Calculations on GeSiAsSe glass (atomic ratio Ge:Si:As:Se = 21:18:27:34) with r2SCAN with HSE06's shift (remark: a learned potential made the glass) yield an optical constant n at 1550 nm of 3.391.

Calculations on AsSeS glass (atomic ratio As:Se:S = 33:28:39) with r2SCAN with HSE06's shift (remark: a learned potential made the glass) yield an optical constant n at 1550 nm of 2.529.

Calculations on GaGeSe glass (atomic ratio Ga:Ge:Se = 19:49:32) with r2SCAN with HSE06's shift (remark: a learned potential made the glass) yield an optical constant n at 1550 nm of 4.075.

Calculations on SiSe glass (atomic ratio Si:Se = 39:61) with r2SCAN with HSE06's shift (remark: a learned potential made the glass) yield an optical constant n at 1550 nm of 2.174.

With r2SCAN with HSE06's shift, we obtain for GeSe glass (atomic ratio Ge:Se = 42:58) (remark: a learned potential made the glass) an optical constant n at 1550 nm of 2.886.

Calculations on GeSe glass (atomic ratio Ge:Se = 14:86) with r2SCAN with HSE06's shift (remark: a learned potential made the glass) yield an optical constant n at 1550 nm of 2.527.

With r2SCAN with HSE06's shift, we obtain for GeSbSe glass (atomic ratio Ge:Sb:Se = 21:36:43) (remark: a learned potential made the glass) an optical constant n at 1550 nm of 4.122.

Calculations on GeTeS glass (atomic ratio Ge:Te:S = 31:29:40) with r2SCAN with HSE06's shift (remark: a learned potential made the glass) yield an optical constant n at 1550 nm of 2.987.